Compound; Space group; Case; Method; Result
NaLuGeO4; Pnma; gap: HSE06, wavelength: 589, thickness: 500; r²SCAN with independent particles and HSE06's gap; "spread of the onset of absorption between polarisations 0.20 eV; absorption coefficient at 589 nm 0.00 per μm; limiting solar efficiency of a film 500 nm thick 0.0 %; electronic permittivity by independent particles 3.01; Abbe number 54.5"
LiSr4BiTe3; Pbcm; gap: HSE06, wavelength: 589, thickness: 500; r²SCAN with independent particles and HSE06's gap; "spread of the onset of absorption between polarisations 0.10 eV; absorption coefficient at 589 nm 0.25 per μm; limiting solar efficiency of a film 500 nm thick 15.3 %; electronic permittivity by independent particles 6.37"